Pt2SnSb in Pmma
functional: r2SCAN meta-GGA
single-crystal elastic constant C11: 265 GPa
single-crystal elastic constant C12: 96.0 GPa
single-crystal elastic constant C13: 97.4 GPa
single-crystal elastic constant C22: 185 GPa
single-crystal elastic constant C23: 126 GPa
single-crystal elastic constant C33: 186 GPa